At the r2SCAN+U level, tetragonal CrF$_{2}$FeI$_{2}$ (space group I4$_{1}$22) shows a max. AM spin splitting of 0.40 eV, a mean altermagnetic band splitting of 0.138 eV and an E(lowest non-altermagnetic order) − E(lowest altermagnetic order) of 4.7 meV per magnetic atom.
According to r2SCAN+U, Cu2CrO5 (space group I41/a) has a max. AM spin splitting of 0.43 eV, a mean altermagnetic band splitting of 0.081 eV and an E(lowest non-altermagnetic order) − E(lowest altermagnetic order) of 4.1 meV per magnetic atom.
According to r2SCAN, Ca2Cu3O4Cl2 (space group I4/mmm) has a max. AM spin splitting of 0.10 eV, a mean altermagnetic band splitting of 0.017 eV and an E(lowest non-altermagnetic order) − E(lowest altermagnetic order) of 0.5 meV per magnetic atom.
According to r2SCAN+U, orthorhombic CdCl$_{4}$Mn (space group Fdd2) has a max. AM spin splitting of 0.43 eV, a mean altermagnetic band splitting of 0.043 eV and an E(lowest non-altermagnetic order) − E(lowest altermagnetic order) of 2.4 meV per magnetic atom.
According to r2SCAN+rVV10, orthorhombic HKMnO (space group I2$_{1}$2$_{1}$2$_{1}$) has a max. AM spin splitting of 0.31 eV, a mean altermagnetic band splitting of 0.060 eV and an E(lowest non-altermagnetic order) − E(lowest altermagnetic order) of 23.0 meV per magnetic atom.
According to r2SCAN+U, tetragonal BrF$_{2}$Mo (space group I4$_{1}$/amd) has a max. AM spin splitting of 0.52 eV, a mean altermagnetic band splitting of 0.092 eV and an E(lowest non-altermagnetic order) − E(lowest altermagnetic order) of 13.1 meV per magnetic atom.
At the r2SCAN level, orthorhombic CrLaOTe$_{2}$ (space group Pnma) shows a max. AM spin splitting of 0.15 eV, a mean altermagnetic band splitting of 0.033 eV and an E(lowest non-altermagnetic order) − E(lowest altermagnetic order) of 3.1 meV per magnetic atom.
According to r2SCAN+rVV10, monoclinic F$_{4}$RbTc (space group C2/c) has a max. AM spin splitting of 0.01 eV, a mean altermagnetic band splitting of 0.003 eV and an E(lowest non-altermagnetic order) − E(lowest altermagnetic order) of 0.1 meV per magnetic atom.
At the r2SCAN level, LiLaTc2O6 (space group R32) shows a max. AM spin splitting of 0.15 eV and an E(lowest non-altermagnetic order) − E(lowest altermagnetic order) of 76.0 meV per magnetic atom.
At the r2SCAN+rVV10 level, orthorhombic H$_{2}$MnO$_{4}$Sn (space group Fdd2) shows a max. AM spin splitting of 0.20 eV, a mean altermagnetic band splitting of 0.041 eV and an E(lowest non-altermagnetic order) − E(lowest altermagnetic order) of 7.0 meV per magnetic atom.
At the r2SCAN level, monoclinic F$_{4}$MoNa (space group P2$_{1}$/c) shows a max. AM spin splitting of 0.06 eV, a mean altermagnetic band splitting of 0.016 eV and an E(lowest non-altermagnetic order) − E(lowest altermagnetic order) of 0.0 meV per magnetic atom.
At the r2SCAN+U level, orthorhombic Ca$_{3}$Mn$_{2}$O$_{7}$ (space group Cmc2$_{1}$) shows a max. AM spin splitting of 0.12 eV, a mean altermagnetic band splitting of 0.015 eV and an E(lowest non-altermagnetic order) − E(lowest altermagnetic order) of -0.1 meV per magnetic atom.
According to r2SCAN+U, monoclinic F$_{4}$V (space group P2$_{1}$/c) has a max. AM spin splitting of 0.03 eV, a mean altermagnetic band splitting of 0.012 eV and an E(lowest non-altermagnetic order) − E(lowest altermagnetic order) of 0.0 meV per magnetic atom.
According to r2SCAN+U, tetragonal Cr$_{3}$F$_{12}$NaRb$_{4}$ (space group I4$_{1}$md) has a max. AM spin splitting of 0.26 eV, a mean altermagnetic band splitting of 0.082 eV and an E(lowest non-altermagnetic order) − E(lowest altermagnetic order) of 2.3 meV per magnetic atom.
At the r2SCAN+U level, hexagonal Cl$_{3}$LiMn (space group P6$_{3}$22) shows a max. AM spin splitting of 0.30 eV, a mean altermagnetic band splitting of 0.046 eV and an E(lowest non-altermagnetic order) − E(lowest altermagnetic order) of 6.9 meV per magnetic atom.
According to r2SCAN+U+rVV10, orthorhombic BrClMn (space group Pmn2$_{1}$) has a max. AM spin splitting of 0.27 eV, a mean altermagnetic band splitting of 0.062 eV and an E(lowest non-altermagnetic order) − E(lowest altermagnetic order) of 12.2 meV per magnetic atom.